DFT results

According to r²SCAN+rVV10, GaC4N2H4I3 (P-1) has a ΔH<sub>f</sub> of -0.16 eV/atom. According to r2SCAN, KY<sub>2</sub>NbO<sub>6</sub> (C2/m, no. 12) has a cell volume per atom of 13.9 Å³/atom.